At the r2SCAN level, Sn4Au3Li in P6_3mc shows a total spin moment of 0.00 μB per formula unit.
At the HSE06 level, AlMgKH6 in P312 shows a total spin moment of 0.00 μB per formula unit.
At the PBEsol level, CoBr2 in P-3m1 (remark: in its own antiferromagnetic order) shows a magnetic moment of 0.00 μB per formula unit.
At the r2SCAN level, Pd5CoGe3 in Amm2 shows a total spin moment of 0.00 μB/formula unit.
According to HSE06, Cr3B4 in Immm (remark: in its own antiferromagnetic order) has a magnetic moment per formula unit of 0.00 μB.
At the PBE level, Fe2BSb in P2_1 (remark: another spin order may be lower) shows a total spin moment per formula unit of 3.66 μB.
At the PBEsol level, NiIrO4 in I4_1md (remark: doubtful) shows a total spin moment per formula unit of 0.68 μB.
According to PBE, Ba2SeIBr in P21/m has a net moment m per formula unit of 0.00 μ_B.
At the r2SCAN+rVV10 level, MnRu5Sn6 in C2/m (remark: another spin order may be lower) shows a total magnetic moment per formula unit of 6.18 μB.
At the r2SCAN level, Zn2Ni2Sr3As4 in P-3m1 shows a net moment of 0.54 μB/formula unit.
According to r2SCAN+rVV10, MgBi2Te4 in Fd-3m has a M_tot of 0.00 μB per formula unit.
According to r2SCAN+rVV10, Cr2ScN3 in P-3m1 has a total spin moment per formula unit of 0.00 μB.
At the r2SCAN level, CuSc2Si3 in P6/mmm shows a net moment per formula unit of 0.00 μB.
At the r2SCAN+U level, Ir2FeNaO8 in P2/c shows a magnetic moment of 0.00 μB/formula unit.
At the HSEsol level, CdHg3Mg8Se12 in P1 shows a total spin moment of 0.00 μB/formula unit.
According to HSE06, FeMnCa4N4 in Cm (remark: not the ground state) has a net moment m per formula unit of 5.0 μ_B.
According to r2SCAN, Pa2Ra2O7 in Cmcm has a total magnetic moment of 0.00 μB/formula unit.
According to HSE06, W2YCsO8 in P4/nnc has a total magnetic moment of 0.00 μB per formula unit.
At the PBEsol+U level, GaNiKF6 in P312 shows a magnetic moment of 2.00 μB/formula unit.
At the r2SCAN level, PbSnFe10 in C2/m (remark: another spin order may be lower) shows a magnetic moment of 25.35 μB/formula unit.
According to r2SCAN+U, Al3Ni4Li3O10 in P2/m has a magnetic moment of 0.00 μB per formula unit.
At the r2SCAN+rVV10 level, Ag7Mg12Sr2 in P-6 shows a magnetic moment of 0.00 μB/formula unit.
According to HSE06, AlVO4 in F-43m has a net moment of 0.00 μB/formula unit.
At the r2SCAN level, VB2 (vanadium diboride) in R-3m shows a net magnetic moment of 0.00 μB/formula unit.